compound	symmetry	functional	ħω_p [eV]	vF,rms [×10⁵ m/s]	ρ0λ product [×10⁻¹⁶ Ω m²]	lowest Drude plasma frequency [eV]	ħω_p (max) [eV]	resistivity–mean free path product along the best axis [×10⁻¹⁶ Ω m²]
Cu3Au3Ga2	No. 155	r2SCAN meta-GGA	6.11	9.26	12.6	6.08	6.13	12.6
HfCrIr2	No. 123	r2SCAN meta-GGA	4.56	5.41	14.0	4.00	4.81	13.3
Mg2Au4ZnSn	No. 166	r2SCAN meta-GGA	6.71	11.0	12.4	6.55	6.80	12.2
Zr2AlGe	No. 11	r2SCAN meta-GGA	3.58	4.66	18.3	2.56	4.80	10.2
Zr2FeAs	No. 11	r2SCAN meta-GGA	2.28	2.71	27.1	1.62	2.63	20.9
TmAgSi	No. 189	r2SCAN meta-GGA	1.47	3.56	87.5	1.17	1.93	58.7
NbGaSi	No. 63	r2SCAN meta-GGA	3.33	5.51	25.2	2.58	4.16	16.6
FeNiPdPt	No. 119	r2SCAN meta-GGA	5.71	4.20	9.42	5.58	5.94	8.18
LaCu2Zn3	No. 191	r2SCAN meta-GGA	5.09	6.03	12.1	4.89	5.46	11.3
Ti3TaMo	No. 12	r2SCAN meta-GGA	3.47	2.57	11.3	2.30	4.50	7.01
Mg2Ag3In	No. 15	r2SCAN meta-GGA	5.63	9.64	16.2	5.14	5.93	15.3
La6ZnSb2	No. 189	r2SCAN+rVV10	1.74	2.61	45.7	1.42	2.26	28.8